DFT results

InTaO4 (Pbcn) | r2SCAN meta-GGA | distance to the convex hull 100 meV atom⁻¹ | crystal binding energy relative to isolated atoms 6.15 eV atom⁻¹ | D_calc 8.35 g/cc | heat of formation with spin-orbit effects included -2.528 eV atom⁻¹
orthorhombic Al2Sb6Sr5 (#62) | r2SCAN+rVV10 | distance to the convex hull 0.0 meV atom⁻¹ | crystal binding energy relative to isolated atoms 3.60 eV atom⁻¹ | D_calc 4.81 g/cc | heat of formation with spin-orbit effects included -0.990 eV atom⁻¹; vs experimental value: density = 4.83 g/cm³ (orthorhombic, X-ray density)
monoclinic CaGe2NbO7 (#5) | r2SCAN meta-GGA | distance to the convex hull 105 meV atom⁻¹ | crystal binding energy relative to isolated atoms 5.66 eV atom⁻¹ | D_calc 4.50 g/cc
orthorhombic Cl5K2Pu (#62) | r2SCAN+rVV10 | distance to the convex hull 0.0 meV atom⁻¹ | crystal binding energy relative to isolated atoms 3.97 eV atom⁻¹ | D_calc 3.87 g/cc | heat of formation with spin-orbit effects included -2.445 eV atom⁻¹
Ba2AgWO6 (C2/m) | r2SCAN meta-GGA | distance to the convex hull 42 meV atom⁻¹ | crystal binding energy relative to isolated atoms 5.55 eV atom⁻¹ | D_calc 7.52 g/cc | heat of formation with spin-orbit effects included -2.354 eV atom⁻¹
orthorhombic CuF5Na2 (#44) | r2SCAN meta-GGA | distance to the convex hull 60 meV atom⁻¹ | crystal binding energy relative to isolated atoms 3.64 eV atom⁻¹ | D_calc 2.90 g/cc
orthorhombic Ca3Mn3O12SrTi (#38) | r2SCAN+U | distance to the convex hull 55 meV atom⁻¹ | D_calc 4.72 g/cc
triclinic Cl8CsLi2Os (#2) | r2SCAN+rVV10 | distance to the convex hull 81 meV atom⁻¹ | crystal binding energy relative to isolated atoms 3.35 eV atom⁻¹ | D_calc 3.39 g/cc | heat of formation with spin-orbit effects included -1.427 eV atom⁻¹
orthorhombic Cs2InP (#38) | r2SCAN+rVV10 | distance to the convex hull 75 meV atom⁻¹ | crystal binding energy relative to isolated atoms 2.35 eV atom⁻¹ | D_calc 4.21 g/cc
Ag2Cu3F8 (P-1) | r2SCAN+U | distance to the convex hull 33 meV atom⁻¹ | D_calc 5.25 g/cc
Sc2Se3 (Fddd) | r2SCAN meta-GGA | distance to the convex hull 0.0 meV atom⁻¹ | crystal binding energy relative to isolated atoms 5.10 eV atom⁻¹ | D_calc 4.48 g/cc; vs experimental value: cohesive energy = 4.91 eV per atom (heats of formation), density = 4.55 g/cm³ (Sc2S3 type, orthorhombic, 298 K)
orthorhombic CaO9UV2 (#31) | r2SCAN meta-GGA | distance to the convex hull 0.0 meV atom⁻¹ | crystal binding energy relative to isolated atoms 6.25 eV atom⁻¹ | D_calc 4.24 g/cc | heat of formation with spin-orbit effects included -2.991 eV atom⁻¹
Tl3AcAs2O6 (P-3m1) | r2SCAN meta-GGA | distance to the convex hull 61 meV atom⁻¹ | crystal binding energy relative to isolated atoms 4.38 eV atom⁻¹ | D_calc 7.51 g/cc | heat of formation with spin-orbit effects included -1.620 eV atom⁻¹
monoclinic FrNp2O7 (#10) | r2SCAN meta-GGA | distance to the convex hull 58 meV atom⁻¹ | D_calc 7.13 g/cc | heat of formation with spin-orbit effects included -2.736 eV atom⁻¹
orthorhombic AgH4Li3 (#31) | r2SCAN meta-GGA | distance to the convex hull 48 meV atom⁻¹ | crystal binding energy relative to isolated atoms 2.42 eV atom⁻¹ | D_calc 2.72 g/cc
monoclinic LaNiO6Po (#5) | r2SCAN+U | distance to the convex hull 47 meV atom⁻¹ | D_calc 6.69 g/cc | heat of formation with spin-orbit effects included -1.647 eV atom⁻¹
K3TlCo2F9 (P-3m1) | r2SCAN+U | distance to the convex hull 81 meV atom⁻¹ | D_calc 4.36 g/cc | heat of formation with spin-orbit effects included -2.525 eV atom⁻¹
tetragonal FMnSbSr (#129) | r2SCAN meta-GGA | distance to the convex hull 0.0 meV atom⁻¹ | crystal binding energy relative to isolated atoms 4.17 eV atom⁻¹ | D_calc 5.32 g/cc | heat of formation with spin-orbit effects included -2.059 eV atom⁻¹
orthorhombic C4H6AgN3 (#33) | r2SCAN+rVV10 | distance to the convex hull 195 meV atom⁻¹ | crystal binding energy relative to isolated atoms 4.48 eV atom⁻¹ | D_calc 2.56 g/cc
RbLaCr2O8 (P4/nnc) | r2SCAN meta-GGA | distance to the convex hull 0.0 meV atom⁻¹ | crystal binding energy relative to isolated atoms 5.29 eV atom⁻¹ | D_calc 4.06 g/cc
triclinic C17H12BrNO (#2) | r2SCAN+rVV10 | distance to the convex hull 212 meV atom⁻¹ | crystal binding energy relative to isolated atoms 5.32 eV atom⁻¹ | D_calc 1.69 g/cc
orthorhombic CuNa2P (#63) | r2SCAN meta-GGA | distance to the convex hull 0.0 meV atom⁻¹ | crystal binding energy relative to isolated atoms 2.83 eV atom⁻¹ | D_calc 3.01 g/cc
monoclinic Br6K3NaTl2 (#12) | r2SCAN+rVV10 | distance to the convex hull 26 meV atom⁻¹ | crystal binding energy relative to isolated atoms 3.04 eV atom⁻¹ | D_calc 4.20 g/cc | heat of formation with spin-orbit effects included -1.552 eV atom⁻¹
NZP-type sodium zirconium arsenate | r2SCAN meta-GGA | distance to the convex hull 0.0 meV atom⁻¹ | crystal binding energy relative to isolated atoms 5.33 eV atom⁻¹ | D_calc 3.66 g/cc